Cs3Er2Sb3 (space group Cmcm) / r²SCAN (remark: 4f moments left out) / net moment 0.00 μB/formula unit
F6InNiTl (space group P312) / LDA / net moment 2.00 μB/formula unit
TlFeO(CO3) (space group Pnma) / r2SCAN+U / total magnetic moment 0.00 μB per formula unit
MnPt(CN)2 (space group I-4m2) / r²SCAN / net magnetisation 0.00 μB per formula unit
Cs2O4Os (space group P63/mcm) / r²SCAN / net magnetisation 0.00 μB per formula unit
BeHgTe2 (space group I-42d) / r²SCAN / net magnetic moment 0.00 μB per formula unit
Ge3MoO8 (space group C2/m) / r²SCAN / net magnetic moment 0.00 μB per formula unit
Be2MgN2 (space group P-3m1) / r2SCANh / total magnetic moment per formula unit 0.00 μB
G-phase Co16Ge7Zr6 / r²SCAN / total spin moment 0.00 μB/formula unit
Cu2Ni7 (space group P-62m) / r²SCAN (remark: another spin order may be lower) / total spin moment per formula unit 4.74 μB
CrIn4MgSe8 (space group R3m) / HSE06 (remark: another spin order may be lower) / net magnetic moment 3.78 μB/formula unit
CuRbSe4Sm2 (space group Cmcm) / PBEsol (remark: 4f moments left out) / total magnetic moment per formula unit 0.00 Bohr magnetons
HfN2 (space group I4/mcm) / r²SCAN / total spin moment 0.00 μB/formula unit
Li2N6Ta3U (space group C2/m) / r²SCAN / net moment per formula unit 0.00 μB
CrW2Se2S4 (space group R3m) / r2SCAN+rVV10 / net magnetic moment 0.00 μB per formula unit
AlCoPtNi (space group Pmmm) / PBE (remark: another spin order may be lower) / total spin moment 1.82 μB/formula unit
CaMn7O12 (space group Im-3) / WC (remark: not the ground state) / magnetic moment 26.70 μB/formula unit
lead iodide (space group Pca21) / r2SCAN+rVV10 / magnetic moment 0.00 μB per formula unit
L10 CoPt / LDA / magnetic moment per formula unit 2.05 μB
HgUO4 (space group Cmmm) / r²SCAN / magnetic moment 0.00 μB/formula unit
NiPd5 (space group R32) / PBEsol / total magnetic moment per formula unit 2.61 Bohr magnetons
HfNiO4Rb (space group Imm2) / PBE+U / net magnetic moment 0.00 μB/formula unit
AlCa3 (space group Pm-3m) / r²SCAN / net magnetisation 0.82 μB per formula unit
Hf2S4Se2V (space group P3m1) / HSE06+D3(BJ) (remark: another spin order may be lower) / total spin moment per formula unit 1.00 μB
Ge3Ir3Sr2 (space group P63/mcm) / r2SCAN+rVV10 / net magnetisation 0.00 μB per formula unit
Ba3O2 (space group R-3m) / r2SCAN+rVV10 / magnetic moment 0.00 μB per formula unit
Cd2Ir3Ni3 (space group Pmmm) / LDA / net magnetisation 0.00 μB per formula unit
Ag3Au5Pt4 (space group Cm) / r²SCAN / total magnetic moment 0.00 μB per formula unit
Co12CuMnSn7Zr7 (space group F-43m) / r²SCAN (remark: the magnetic order is undecided) / net magnetisation 0.00 μB per formula unit
O12P3RbV2 (space group C2) / r2SCAN+U / magnetic moment 2.00 μB/formula unit
F3K (space group Pnma) / r2SCAN+rVV10 / total spin moment 0.00 μB/formula unit
Co4Ni5Pt (space group Amm2) / PBEsol (remark: another spin order may be lower) / magnetic moment per formula unit 10.35 μB